Simulation summary

Task: estimate the harmonic phonons in HSE06 (as a correction to r2SCAN's) result for Li7NbO6 (R3).
Answer: mean phonon frequency by HSE06 415 cm⁻¹, zero-point energy by HSE06 77.1 meV per atom, lowest phonon among the waves that double the cell (negative if imaginary) by HSE06 96 cm⁻¹, top of the phonon spectrum by HSE06 808 cm⁻¹, mean force constant of Li by HSE06 86.9 N/m and mean frequency of Li's vibrations by HSE06 435 cm⁻¹